DFT results

Q: What does r2SCAN meta-GGA give for Mg₂HfSbO₆ (No. 146)?
A: The formation energy is -2.73 eV per atom.

Task: estimate the r2SCAN meta-GGA result for Sn4S3Se (I4/mmm).
Answer: formation energy -0.40 eV per atom